Crystal	Symmetry	Theory	Result
In2C3P6	Cmmm	r²SCAN	unit-cell volume 449.7 Å³; number of formula units Z 2
Y2TaNbO8	C222	PBE	unit-cell volume 359.2 Å³; number of formula units Z 2
HfV3O8	Pm	PBE	unit-cell volume (Z = 1) 203.1 Å³
tungsten disilicide (WSi2)	Cmcm	PBEsol	unit-cell volume 163.3 Å³; number of atoms in the cell 12